First-principles data

compound	space group	theory	remark	result
tetragonal SnInCu2Ba	I-4m2	PET-MAD-S 1.6 (machine-learned potential)	-	volume of the conventional unit cell 235.3 Å³; number of formula units Z 2
orthorhombic Fe2MgK3F9	Cmmm	PBE+U	-	volume of the conventional unit cell 427.2 Å³; number of formula units Z 2
ThCr2Si2-type BaCo2As2	I4/mmm	r2SCAN	-	volume of the conventional unit cell (Z = 2) 197.7 Å³
tetragonal Al2Ga2B3As7	I-4m2	PBEsol	-	volume of the conventional unit cell (28 atoms) 520.5 Å³
SrCeN2	P4/mmm	r2SCAN	-	volume of the conventional unit cell 67.80 Å³; number of formula units Z 1
NaCaAs	P4/nmm	r2SCAN+rVV10	-	volume of the conventional unit cell 145.5 Å³; number of atoms in the cell 6; volume per atom 24.25 Å³
monoclinic Hf2CoO5	P21/m	r2SCAN+U	-	volume of the conventional unit cell 368.3 Å³; number of atoms in the cell 32
orthorhombic BeZnS2	Pmc21	r2SCAN	-	volume of the conventional unit cell 271.4 Å³; number of atoms in the cell 16
BaSrPb	F-43m	PBEsol	-	volume of the conventional unit cell (12 atoms) 549.1 Å³
In6N2P3As	P3m1	r2SCAN+SOC	-	volume of the conventional unit cell 270.7 Å³; number of atoms in the cell 12; volume per atom 22.56 Å³
tetragonal V2KNSe2	P4/mmm	r2SCAN	-	volume of the conventional unit cell (6 atoms) 115.2 Å³
Sr2HfO4	Pbam	r2SCAN	-	volume of the conventional unit cell (14 atoms) 207.8 Å³
orthorhombic Hg3CdSTe3	Amm2	Stillinger-Weber (force field)	-	volume of the conventional unit cell 501.5 Å³; number of formula units Z 2
TiCrAl6	P4/mmm	r2SCAN	doubtful	volume of the conventional unit cell (Z = 1) 121.2 Å³
ideal β-cristobalite SiO2	-	r2SCAN	-	volume of the conventional unit cell (24 atoms) 405.7 Å³; volume per atom 16.90 Å³
rhombohedral ZrSrO3	R-3c	r2SCAN+D3(BJ)	-	volume of the conventional unit cell (hexagonal axes) 414.8 Å³; number of atoms in the cell 30
monoclinic RhCa2F8	C2/m	SevenNet-l3i5 (machine-learned potential)	-	volume of the conventional unit cell (22 atoms) 311.7 Å³
cubic VGe	P213	HSE06	-	volume of the conventional unit cell 111.7 Å³; number of formula units Z 4
wurtzite SiGe	P63mc	PBEsol	-	volume of the conventional unit cell 84.83 Å³; number of formula units Z 2
tetragonal MnMgO3	I4/mcm	PBEsol	-	volume of the conventional unit cell (20 atoms) 187.4 Å³
joséite-B (Bi4Te2S)	-	r2SCAN+D4	-	volume of the conventional unit cell (hexagonal axes, Z = 3) 694.0 Å³; volume per atom 33.05 Å³
Heusler AlHfCu2	Fm-3m	r2SCAN	-	volume of the conventional unit cell 233.8 Å³; number of formula units Z 4
NaC	Immm	HSE06	-	volume of the conventional unit cell 142.2 Å³; number of formula units Z 4
Nd2AuSi3	Imm2	r2SCAN	-	volume of the conventional unit cell 254.5 Å³; number of formula units Z 2